| Formula | Symmetry | Theory | Result |
|---|---|---|---|
| Al<sub>4</sub>N<sub>3</sub>Sb | P-4m2, No. 115 | PET-OMat-S (machine-learned potential) | cell volume V (Z = 1) 115.6 Å³ |
| antifluorite dicalcium germanide | - | DFT-PBEsol | unit cell volume 360.1 Å³; number of atoms in the cell 12 |